Calculated properties

* GaSe/BiBrTe van der Waals heterostructure: r²SCAN+rVV10 binding energy per unit area 11.6 meV/Å^2, d_int 3.65 Å, interfacial dipole -0.0228 eV
* triclinic Cu2CdSiS2TeSe (space group P1): WC (remark: doubtful: it includes the strain energy of another functional's geometry) ΔE_mix vs. C2 Cu2CdSiS2Se2 and C2 Cu2CdSiS2Te2 5.909 meV/atom
* rhombohedral potassium cerium plutonium selenide (K3Ce3PuSe8) (space group R-3m): r²SCAN+rVV10 spin polarisation of the current 100 %
* monoclinic C5H11NO5 (space group Cc): r²SCAN+rVV10 electric field gradient Vzz at N -2.66 ×10²¹ V/m², EFG asymmetry parameter η at the N site 0.93, absolute value of eQV_zz/h at the nitrogen nucleus 1.31 MHz, highest NQR transition frequency for N 1.29 MHz
* Pb2TeO5 (space group C2/c), at 300 K: r2SCAN phonon frequency below which 50% of the heat is carried 50 1/cm, phonon frequency below which 90% of the heat is carried 405 1/cm
* orthorhombic cesium protactinium fluoride (Cs5PaF9) (space group Cmc2_1): r2SCAN modulus of the Pa atomic spin moment with SO coupling 0.76 Bohr magnetons, total spin moment (SOC included) 0.94 μB per formula unit
* SrCu8Zn4 (space group I4/mmm): r2SCAN elastic stiffness constant C11 154 GPa, elastic stiffness constant C12 42.3 GPa, elastic stiffness constant C13 65.5 GPa, elastic stiffness constant C33 192 GPa, elastic stiffness constant C44 20.5 GPa, elastic stiffness constant C66 30.7 GPa
* inverse spinel magnesium orthostannate (space group Imma): r2SCAN theoretical smallest valence-to-conduction band gap at the same k-point 3.438 eV
* orthorhombic dicalcium silicide (space group Pnma): r2SCAN electron effective mass me* along the b direction 0.14 m_0, me*[100] 0.65 m_0, electron effective mass along the c axis 0.73 m_0
* orthorhombic barium calcium tungsten nitride (BaCa2WN4) (space group Pmn2_1): r2SCAN density-of-states mass of conduction electrons 1.7 m_0, Nc at 300 K 5.4e+19 per cm³, energy separation between the two lowest conduction bands 0.04 eV, effective hole mass 2.1 m_0, density of states effective mass of holes 3.9 m_0, valence band effective density of states Nv at 300 K 1.9e+20 per cm³
* rhombohedral ordered Mg0.5Zn0.5Te0.5Se0.5 (space group R3m), Va_Zn defect: DD-RSH-CAM (0/+2) transition level above the valence band 0.57 eV, (0/+2) transition level below the conduction band 2.55 eV, acceptor ionization energy (-1/0) 0.68 eV, (-1/0) acceptor level below the conduction band 2.43 eV, (-2/-1) double acceptor level above the valence band 1.26 eV, (-2/-1) double acceptor level below the conduction band 1.86 eV
* Cc Cu2SnS3(010) with a Pnma Cr3C(011) overlayer: r²SCAN+rVV10 (remark: this method failed a lab check: work of separation) work of separation 3.08 J m⁻²